Simulation summary

Calculations on ThPtSn (space group F-43m) with r²SCAN shifted to the HSE06 gap yield a direct optical absorption coefficient α at λ = 589 nm of 95 per μm and an ideal PCE at 0.5 μm absorber thickness (direct transitions only) of 25.0 %.
With r²SCAN+rVV10 shifted to the HSE06 gap, we obtain for Na8HfSb4 (space group No. 227) a direct optical absorption coefficient α at λ = 589 nm of 0.49 per μm and an ideal PCE at 0.5 μm absorber thickness (direct transitions only) of 17.5 %.
With r²SCAN+rVV10 shifted to the HSE06 gap, we obtain for TlAg3TiSe4 (space group No. 215) a direct optical absorption coefficient α at λ = 589 nm of 0.00 per μm and an ideal PCE at 0.5 μm absorber thickness (direct transitions only) of 6.4 %.
With r²SCAN+rVV10 shifted to the HSE06 gap, we obtain for TlHg2PaCl6 (space group No. 225) a direct optical absorption coefficient α at λ = 589 nm of 0.00 per μm and an ideal PCE at 0.5 μm absorber thickness (direct transitions only) of 9.4 %.
With r²SCAN+U+rVV10 shifted to the HSE06 gap, we obtain for Cs2LiFeBr6 (space group No. 225) a direct optical absorption coefficient α at λ = 589 nm of 0.00 per μm and an ideal PCE at 0.5 μm absorber thickness (direct transitions only) of 11.2 %.